Simulation summary

[r2SCAN+rVV10 fit to orders, mean field] Cs2 I4 Ni1 (I4/mmm): molecular-field Néel point (fit to ordered spin states) = 792 K
[DFT (PBEsol)] Nb2C (P-3m1), at 3 GPa: cell volume per atom = 14 Å³ per atom
[DFT (PBE)] Mg3 Mn1 Ni8 Sn4 (Pm-3m): cell volume per atom = 15 Å³ per atom
[r2SCAN+rVV10] K4Ba2Bi2O (I4/mmm): magnetic moment = 0.0 μ_B/atom